Computed values

When defect chalcopyrite Ga2Se4Zn (I-4) (evaluated at temperature T = 300 K) is calculated with r²SCAN, the frequency below which phonons contribute 50% of κL is 41 cm⁻¹ and the frequency below which phonons contribute 90% of κL is 74 cm⁻¹.
We ran optB86b-vdW on AgZn2AlS4 (I-42m) and found that its volume is 20.4 Å3/atom.